At the r²SCAN level, Pd2Al5 (C2/c) shows an elastic stiffness constant C46 of 12.8 GPa.
At the r2SCAN with HSE06 band edges level, AuIn2/ZnO (10-10) (remark: this method failed its lab check) shows a hole Schottky barrier of 2.50 eV.
According to r²SCAN, Sn (tin) (P6/mmm) has a spectral reflectance R(λ) at 450 nm of 88 %, a spectral reflectance R(λ) at 550 nm of 87 %, a spectral reflectance R(λ) at 633 nm of 81 % and a spectral reflectance R(λ) at 650 nm of 79 %.
According to r²SCAN, a (010) slab of RuScGe2 (Pbam) (terminated by 2 Ge, with 2 Sc beneath) has a workfunction of 3.7 eV.
At the r2SCAN+U and HSE06 level, orthorhombic gallium ferrite shows an elastic stiffness constant C44 of 78.0 GPa, an elastic stiffness constant C55 of 62.7 GPa and an elastic stiffness constant C66 of 93.0 GPa.
At the HSE06 level, a (010) slab of Pt5Ta (Cmmm) (slab thickness = 11.8 Å) shows a computed E_gap of 0.0 eV.
According to r2SCAN+rVV10, TaBr2Cl2 (Immm) has an energy offset between the first and second valence bands of 1.04 eV.
According to r2SCAN+D4, LaBr2 (lanthanum dibromide) (R3m) (+1.2% equibiaxial strain in (0001)) has a Fermi velocity averaged over the Fermi surface of 1.020 10⁵ m/s, an energy difference ΔE with respect to the unstrained lattice of 1.859 meV per atom and a half-trace of the in-plane stress tensor (compression negative) of 0.671 GPa.